Simulation summary

rMS-RPBEl predicts that trigonal BaFeO6Ru (P312, #149) (remark: doubtful) has a cell volume (9 atoms) of 130.9 Å³ and a volume per atom of 14.54 Å³.
r2SCAN meta-GGA gives rhombohedral AgZn16Zr2 (R3m, #160) a volume of the conventional unit cell (hexagonal axes) of 845.9 Å³, a number of atoms in the cell of 57 and a volume per atom of 14.84 Å³.
PBE+D3(BJ) predicts that cubic strontium disilicide (P4132, #213) has a unit cell volume of 271.8 Å³ and a number of atoms in the cell of 12.
SevenNet-l3i5 (machine-learned potential) predicts that cubic BLuRu3 (Pm-3m, #221) has a cell volume V of 72.81 Å³, a number of formula units Z of 1 and a volume per atom of 14.56 Å³.
HSE06 hybrid DFT predicts that TiRhAl (P63/mmc) has a volume of the unit cell (6 atoms) of 87.15 Å³ and a volume per atom of 14.53 Å³.
r2SCAN meta-GGA predicts that tetragonal AlGa3La2Ni4 (P-4m2, #115) has a volume of the conventional unit cell of 173.8 Å³ and a number of formula units Z of 1.
r²SCANh predicts that monoclinic Ge7S48Si16Zr (C2, #5) has a unit-cell volume of 3311 Å³ and a number of atoms in the cell of 144.
r2SCAN meta-GGA gives orthorhombic Nb4PtTi4 (Fmmm, #69) a unit cell volume of 617.8 Å³ and a number of formula units Z of 4.